InO₂Tl (space group R-3m, rhombohedral) by DFT (r2SCAN) -> cell volume (hexagonal axes) 185.5 Å³, number of atoms in the cell 12, volume per atom 15.46 Å³
AgAlBe₂S₄ (space group I-4, tetragonal) by DFT (r2SCAN) -> cell volume V (Z = 2) 279.5 Å³, volume per atom 17.47 Å³
Eu₂Ni₃Ti (space group P-3, trigonal) by PBE+U -> unit cell volume (18 atoms) 371.7 Å³
NaCN₄H₃O (space group Pmma, orthorhombic) by HSE06+D3 -> cell volume (Z = 2) 204.6 Å³